DFT results

Cs2TeI6 (Fm-3m) by HSE06 with spin-orbit coupling where it matters, at 300 K -> density-of-states mass of the holes in HSE06 3.82 mₑ
rhombohedral tin telluride by HSE06 -> density-of-states mass of the holes in HSE06 0.18 mₑ, complexity factor of the holes in HSE06 4.2, hole mass in HSE06, in the lightest direction 0.05 mₑ, hole mass in HSE06, in the heaviest direction 0.09 mₑ, least vertical distance from the holes' band to the next, near its edge, in HSE06 1.70 eV, assured complexity factor of the holes in HSE06 3.9
ordered Ge$_{0.75}$Si$_{0.25}$O$_2$ (Cmmm, orthorhombic), carriers: holes by HSE06 with spin-orbit coupling where it matters, at 300 K -> density-of-states mass of the holes in HSE06 1.33 mₑ